Simulation summary

| Formula | Space group | Case | Method | Result |
|---|---|---|---|---|
| SrPdZn2 | R3m | - | r²SCAN | width of the hyperbolic region 0.00 eV; interband ε_2 averaged over 800–2500 nm 29 |
| RbTi2Br9 | P2/c | V on Ti's site, in equilibrium with the phases into which the crystal would decompose | r2SCAN+rVV10 with HSE06 band edges | formation energy (E_F = E_g/2) 1.20 eV |